Computed values

We ran DFT-r2SCAN on delta-Ni₂Al₃ (at 300 K) and found that its 100 × F_cubic/F_harmonic at classical thermal displacements is 15, its percentage contribution of four-phonon processes to the scattering of heat-carrying phonons is 4 and its percentage contribution of tunneling to thermal conductivity is 1.
We ran r2SCAN+U on Ca₂SnVO₆ [P2₁/c] (at 600 K) and found that its 100 × F_cubic/F_harmonic at classical thermal displacements is 23, its percentage contribution of four-phonon processes to the scattering of heat-carrying phonons is 8 and its percentage contribution of tunneling to thermal conductivity is 27.
We ran DFT-r2SCAN on NbRhSn half-Heusler (at 600 K) and found that its 100 × F_cubic/F_harmonic at classical thermal displacements is 18, its percentage contribution of four-phonon processes to the scattering of heat-carrying phonons is 7 and its percentage contribution of tunneling to thermal conductivity is 1.
We ran DFT-r2SCAN on SrVO₃Cl [Pnma] (at 300 K) and found that its 100 × F_cubic/F_harmonic at classical thermal displacements is 15, its percentage contribution of four-phonon processes to the scattering of heat-carrying phonons is 11 and its percentage contribution of tunneling to thermal conductivity is 16.
When CdSiN₂ [Pna2₁] (at 600 K) is calculated with DFT-r2SCAN, the 100 × F_cubic/F_harmonic at classical thermal displacements is 18, the percentage contribution of four-phonon processes to the scattering of heat-carrying phonons is 9 and the percentage contribution of tunneling to thermal conductivity is 4.
We ran r2SCAN+rVV10 on RhOF [Pmmn] (at 600 K) and found that its 100 × F_cubic/F_harmonic at classical thermal displacements is 19, its percentage contribution of four-phonon processes to the scattering of heat-carrying phonons is 20 and its percentage contribution of tunneling to thermal conductivity is 1.
We ran DFT-r2SCAN on zirconia [Pnma] (at 600 K) and found that its 100 × F_cubic/F_harmonic at classical thermal displacements is 17, its percentage contribution of four-phonon processes to the scattering of heat-carrying phonons is 8 and its percentage contribution of tunneling to thermal conductivity is 10.
When strontium arsenide [Pnma] (at 600 K) is calculated with r2SCAN+rVV10, the 100 × F_cubic/F_harmonic at classical thermal displacements is 24, the percentage contribution of four-phonon processes to the scattering of heat-carrying phonons is 13 and the percentage contribution of tunneling to thermal conductivity is 30.